Calculated properties

Q: What does hybrid DFT (HSE06) give for Y3LuSc4In2N10 [C2]?
A: The conventional cell volume is 510.9 Å³ and the number of atoms in the cell is 40.

Task: estimate the DFT (r2SCAN) result for Cr11Ta4Ti2Si [P-3m1].
Answer: conventional cell volume 242.6 Å³ and number of formula units Z 1

Q: What does PET-OMat-S (machine-learned potential) give for cubic Pb2ScNbO6 [Fm-3m]?
A: The conventional cell volume (40 atoms) is 555.5 Å³.

Q: What does PET-OMat-S (machine-learned potential) give for NiAs-type vanadium phosphide [P63/mmc]?
A: The conventional cell volume is 53.08 Å³ and the number of formula units Z is 2.

Task: estimate the DFT (r2SCAN) result for Al3Ga2O8 [C2/m].
Answer: conventional cell volume 252.6 Å³ and number of atoms in the cell 26

Task: estimate the AM05 result for MgCs2H4 [I4/mmm].
Answer: conventional cell volume (14 atoms) 279.2 Å³ and volume per atom 19.94 Å³

Task: estimate the SevenNet-0 (machine-learned potential) result for Ti3W [Immm].
Answer: conventional cell volume 132.5 Å³, number of formula units Z 2 and volume per atom 16.56 Å³

Task: estimate the DFT (PBEsol) result for Sb2V2P3Cl3 [Pmm2].
Answer: conventional cell volume 215.3 Å³ and number of atoms in the cell 10

Task: estimate the hybrid DFT (HSE06) result for Nb3HfS6 [R-3].
Answer: conventional cell volume (hexagonal axes, 60 atoms) 1269 Å³

Q: What does DFT (r2SCAN) give for In2Sr2S5 [Ima2]?
A: The conventional cell volume is 943.4 Å³ and the number of atoms in the cell is 36.

Task: estimate the WC result for rock-salt potassium bromide.
Answer: conventional cell volume 283.8 Å³ and number of atoms in the cell 8

Q: What does DFT (PBEsol) give for CdLiKSe2 [P3m1]?
A: The conventional cell volume (Z = 1) is 128.2 Å³.